Calculations on TaReN [P4/nmm] with DFT-r2SCAN yield a bulk elastic modulus of 360 GPa.